Simulation summary

Crystal, Space group, Method, Real part ε_1 of the complex permittivity for 633 nm light, Imaginary part of the relative permittivity at 633 nm
Ga3ScY, "Cmcm, No. 63", r²SCAN, -1.8, 16
Au5Ag7, "C2/m, No. 12", r²SCAN, -16, 2.5
Sc6FeGe2, P-62m, r²SCAN, 2.3, 13
In4Pd4Y3, "Immm, No. 71", r²SCAN, -3.0, 14
LaAgAu4, F-43m, r²SCAN, -3.3, 15
NaFr2I, "P4/mmm, No. 123", r2SCAN+rVV10, -2.9, 2.3
Ni4Mg5Y9, "P4/mmm, No. 123", r²SCAN, -2.6, 14
AuPd, "P2/m, No. 10", r²SCAN, -7.0, 18
TcNbP, "Pnma, No. 62", r²SCAN, 8.3, 27
IrRhCe2, "P21/m, No. 11", r²SCAN, 10, 28
In3Pd4Ti, "P4/mmm, No. 123", r²SCAN, 1.6, 28
Al4Pt3MgLa2, "P-4m2, No. 115", r²SCAN, -5.2, 13
Ag2AsTeS4, "P1, No. 1", r2SCAN+rVV10, 7.4, 3.8
PtPdBiO6, "P-31c, No. 163", r²SCAN, 7.7, 5.5
Zn3Ca2, "Cmcm, No. 63", r²SCAN, -15, 8.2
Sn4AgPd3Ca2, "P-4m2, No. 115", r²SCAN, -12, 8.9
FeCrLaP2, "I-4m2, No. 119", r²SCAN, 1.2, 19
AgPd5S, "P4/mmm, No. 123", r²SCAN, -4.7, 17
GaHf2Sb3, "P-4m2, No. 115", r²SCAN, 9.9, 15
La4Ga2Ge5, P2/m, r²SCAN, -0.27, 20
Zn4PtPd5, "P4/mmm, No. 123", r²SCAN, -8.1, 14
Al2Au4Hf3, "C2/m, No. 12", r²SCAN, -0.94, 20
Zn4AgPt, "C2/m, No. 12", r²SCAN, -11, 15
Al4ZnSc5, "P4/mmm, No. 123", r²SCAN, -0.75, 29